Simulation summary

Cd$_{6}$S$_{5}$Se (C222, orthorhombic) | DFT (PBEsol) | electron effective mass m*: 0.10 m_e
Ba(OH)Br·4H2O (P-1) | r2SCAN+rVV10 | electron effective mass m*: 0.49 m_e
Cs$_{2}$I$_{8}$Sr$_{3}$ (C2/m, monoclinic) | r2SCAN+rVV10 | electron effective mass m*: 0.43 m_e
C$_{14}$H$_{14}$CoO$_{7}$ (C2/c, monoclinic) | r2SCAN+rVV10 | electron effective mass m*: 37.00 m_e
Ag3AuSe2 (R-3m) | DFT-LDA (remark: doubtful: it relaxed to a cell whose proportions differ from the given one's by over 8%) | electron effective mass m*: 0.44 m_e
S$_{3}$SeSn$_{2}$ (R-3m, rhombohedral) | r2SCAN+rVV10 | electron effective mass m*: 0.41 m_e
cesium hexachlorotitanate(III) (C2/c, monoclinic) | r2SCAN+U+rVV10 | electron effective mass m*: 21.00 m_e
CaCoN (P4/mmm, tetragonal) | DFT (r2SCAN) | electron effective mass m*: 0.45 m_e
Br$_{4}$CoNaRb (P2$_{1}$/m, monoclinic) | r2SCAN+U+rVV10 | electron effective mass m*: 44.00 m_e
AgCNS (C2/c, monoclinic), +1.5% uniaxial strain along [100] | DFT (PBEsol) | electron effective mass m*: 0.61 m_e
wurtzite-stannite copper zinc germanium sulfide (Pmn2$_{1}$, orthorhombic), +0.8% uniaxial strain along [010] | DFT (r2SCAN) | electron effective mass m*: 0.19 m_e
calcium copper selenite (C2/c, monoclinic) | DFT (r2SCAN) | electron effective mass m*: 38.00 m_e
Al$_{2}$Cu$_{2}$SeTe$_{3}$ (C2, monoclinic) | DFT-LDA | electron effective mass m*: 0.10 m_e
Y3Ga5O12 (Ia-3d) | DFT (r2SCAN) | electron effective mass m*: 0.35 m_e
Cu$_{2}$O$_{2}$Sr (I4$_{1}$/amd, tetragonal) | optB88-vdW (remark: doubtful: the result may owe much to the strain of another method's geometry) | electron effective mass m*: 1.26 m_e
Sm2Be2GeO7 (P-421m) | DFT (r2SCAN) | electron effective mass m*: 0.53 m_e